Task: estimate the r2SCAN result for Ca3ZnON2 (P4/mmm).
Answer: convex hull distance ΔE_hull 11 meV atom⁻¹, cohesive energy 4.41 eV per atom and calculated density 3.57 g cm⁻³

Q: What does r2SCAN give for AcPbO2F (P2_1/m)?
A: The convex hull distance ΔE_hull is 72 meV atom⁻¹, the cohesive energy is 5.49 eV per atom, the calculated density is 7.48 g cm⁻³ and the energy of formation including the spin-orbit interaction is -2.855 eV per atom.

As measured, CdTiO3 (Pnma) has a density of 6.32 g/cm³ (perovskite).
Task: estimate the r2SCAN result for CdTiO3 (Pnma).
Answer: convex hull distance ΔE_hull 27 meV atom⁻¹, cohesive energy 5.38 eV per atom and calculated density 6.30 g cm⁻³

Q: What does r2SCAN give for PaLaSr2N4 (P2/m)?
A: The convex hull distance ΔE_hull is 23 meV atom⁻¹, the cohesive energy is 5.61 eV per atom, the calculated density is 7.03 g cm⁻³ and the energy of formation including the spin-orbit interaction is -1.494 eV per atom.

Q: What does r2SCAN give for Rb2Ag(BF4)F2 (P1)?
A: The convex hull distance ΔE_hull is 34 meV atom⁻¹, the cohesive energy is 4.31 eV per atom and the calculated density is 3.93 g cm⁻³.

Task: estimate the r2SCAN result for NpCa2Cs2O6 (C2/m).
Answer: convex hull distance ΔE_hull 50 meV atom⁻¹, cohesive energy 5.29 eV per atom, calculated density 5.22 g cm⁻³ and energy of formation including the spin-orbit interaction -2.865 eV per atom

Q: What does r²SCAN+rVV10 give for Cs3Tl3PbI8 (R-3m)?
A: The convex hull distance ΔE_hull is 55 meV atom⁻¹, the cohesive energy is 2.72 eV per atom, the calculated density is 4.87 g cm⁻³ and the energy of formation including the spin-orbit interaction is -1.056 eV per atom.

Task: estimate the r2SCAN result for Cr3InTe3 (P6_3/m).
Answer: convex hull distance ΔE_hull 104 meV atom⁻¹, cohesive energy 3.07 eV per atom, calculated density 5.95 g cm⁻³ and energy of formation including the spin-orbit interaction -0.255 eV per atom

Task: estimate the r2SCAN result for RhAgTl2F6 (Fm-3m).
Answer: convex hull distance ΔE_hull 0.0 meV atom⁻¹, cohesive energy 3.57 eV per atom, calculated density 7.47 g cm⁻³ and energy of formation including the spin-orbit interaction -1.760 eV per atom

Q: What does r²SCAN+rVV10 give for UInBa2S6 (P2_1/c)?
A: The convex hull distance ΔE_hull is 0.0 meV atom⁻¹, the cohesive energy is 4.97 eV per atom, the calculated density is 5.21 g cm⁻³ and the energy of formation including the spin-orbit interaction is -1.818 eV per atom.

Task: estimate the r²SCAN+rVV10 result for C7H12O2 (P2_1).
Answer: convex hull distance ΔE_hull 109 meV atom⁻¹, cohesive energy 4.49 eV per atom and calculated density 1.26 g cm⁻³

Task: estimate the r²SCAN+U result for MnNiO2F2 (P2/c).
Answer: convex hull distance ΔE_hull 42 meV atom⁻¹ and calculated density 5.03 g cm⁻³

Q: What does r²SCAN+rVV10 give for PuKTe4 (P4/nbm)?
A: The convex hull distance ΔE_hull is 0.0 meV atom⁻¹, the cohesive energy is 3.44 eV per atom, the calculated density is 6.41 g cm⁻³ and the energy of formation including the spin-orbit interaction is -0.977 eV per atom.

Task: estimate the r²SCAN+rVV10 result for C10H14O2 (P2_1/c).
Answer: convex hull distance ΔE_hull 160 meV atom⁻¹, cohesive energy 4.65 eV per atom and calculated density 1.28 g cm⁻³

Task: estimate the r2SCAN result for CuY4LiO8 (Cmmm).
Answer: convex hull distance ΔE_hull 36 meV atom⁻¹, cohesive energy 6.29 eV per atom and calculated density 5.41 g cm⁻³

Task: estimate the r2SCAN result for copper(I) vanadate (I-42m).
Answer: convex hull distance ΔE_hull 53 meV atom⁻¹, cohesive energy 4.81 eV per atom and calculated density 5.53 g cm⁻³

Q: What does r²SCAN+rVV10 give for GaInTl2Te4 (I-42m)?
A: The convex hull distance ΔE_hull is 3 meV atom⁻¹, the cohesive energy is 3.01 eV per atom, the calculated density is 7.21 g cm⁻³ and the energy of formation including the spin-orbit interaction is -0.418 eV per atom.

Q: What does r2SCAN give for WLaO4Cl (Pnma)?
A: The convex hull distance ΔE_hull is 11 meV atom⁻¹, the cohesive energy is 6.39 eV per atom, the calculated density is 6.26 g cm⁻³ and the energy of formation including the spin-orbit interaction is -2.877 eV per atom.

Q: What does r2SCAN give for Np3BiNa4S8 (R-3m)?
A: The convex hull distance ΔE_hull is 4 meV atom⁻¹, the cohesive energy is 4.38 eV per atom, the calculated density is 5.46 g cm⁻³ and the energy of formation including the spin-orbit interaction is -1.611 eV per atom.

Q: What does r2SCAN give for TlRbAs2O6 (C2/c)?
A: The convex hull distance ΔE_hull is 25 meV atom⁻¹, the cohesive energy is 4.00 eV per atom, the calculated density is 4.99 g cm⁻³ and the energy of formation including the spin-orbit interaction is -1.414 eV per atom.

Task: estimate the r²SCAN+rVV10 result for IrSc7Br12 (R-3).
Answer: convex hull distance ΔE_hull 0.0 meV atom⁻¹, cohesive energy 4.48 eV per atom, calculated density 4.54 g cm⁻³ and energy of formation including the spin-orbit interaction -1.733 eV per atom

Q: What does r²SCAN+U give for PuPaK2O6 (P4/mmm)?
A: The convex hull distance ΔE_hull is 15 meV atom⁻¹ and the calculated density is 6.73 g cm⁻³.

Task: estimate the r2SCAN result for ZrSrSiO5 (C2/c).
Answer: convex hull distance ΔE_hull 18 meV atom⁻¹, cohesive energy 6.72 eV per atom and calculated density 4.41 g cm⁻³

Task: estimate the r²SCAN+rVV10 result for C10H8N2O2 (C2/c).
Answer: convex hull distance ΔE_hull 383 meV atom⁻¹, cohesive energy 5.06 eV per atom and calculated density 1.62 g cm⁻³

Task: estimate the r2SCAN result for BaPu(PO4)2 (C2/m).
Answer: convex hull distance ΔE_hull 54 meV atom⁻¹, cohesive energy 5.89 eV per atom, calculated density 5.16 g cm⁻³ and energy of formation including the spin-orbit interaction -3.003 eV per atom

Task: estimate the r2SCAN result for SrGeIrO5 (C2/c).
Answer: convex hull distance ΔE_hull 57 meV atom⁻¹, cohesive energy 5.25 eV per atom, calculated density 7.01 g cm⁻³ and energy of formation including the spin-orbit interaction -1.892 eV per atom

Task: estimate the r²SCAN+rVV10 result for Sr4GeBr4 (C2/m).
Answer: convex hull distance ΔE_hull 6 meV atom⁻¹, cohesive energy 3.81 eV per atom and calculated density 3.86 g cm⁻³

Experiment gives Ca3B2N4 (β, cubic, Im-3m) a density of 2.511 g/cm³ (calculated from X-ray cell).
Task: estimate the r2SCAN result for Ca3B2N4 (C2/m).
Answer: convex hull distance ΔE_hull 90 meV atom⁻¹, cohesive energy 5.47 eV per atom and calculated density 2.63 g cm⁻³

Q: What does r²SCAN+rVV10 give for PaLiICl4 (C2/m)?
A: The convex hull distance ΔE_hull is 67 meV atom⁻¹, the cohesive energy is 4.15 eV per atom, the calculated density is 4.08 g cm⁻³ and the energy of formation including the spin-orbit interaction is -1.971 eV per atom.

Q: What does r²SCAN+rVV10 give for C4H7I2NS2 (Cc)?
A: The convex hull distance ΔE_hull is 154 meV atom⁻¹, the cohesive energy is 3.91 eV per atom, the calculated density is 2.73 g cm⁻³ and the energy of formation including the spin-orbit interaction is -0.095 eV per atom.

Task: estimate the r²SCAN+rVV10 result for Cs2OsOCl5 (I4mm).
Answer: convex hull distance ΔE_hull 37 meV atom⁻¹, cohesive energy 3.70 eV per atom, calculated density 4.28 g cm⁻³ and energy of formation including the spin-orbit interaction -1.537 eV per atom

Task: estimate the r²SCAN+U+rVV10 result for AuMnBr6 (C2/m).
Answer: convex hull distance ΔE_hull 68 meV atom⁻¹, calculated density 5.06 g cm⁻³ and energy of formation including the spin-orbit interaction -0.491 eV per atom